Calculations on ferroelectric LiNbO3 (R3c) with PBE yield a unit cell volume (hexagonal axes) of 326.1 Å³ and a number of formula units Z of 6.
Calculations on Li2GaAlO4 (I-4) with LDA+U yield a unit-cell volume (16 atoms) of 160.8 Å³.
With PBEsol, we obtain for PdPtGe2 (Pmn2_1) a conventional cell volume (8 atoms) of 128.0 Å³.
With PBEsol, we obtain for PdNi3 (Fm-3m) a volume of the unit cell of 186.5 Å³ and a number of formula units Z of 4.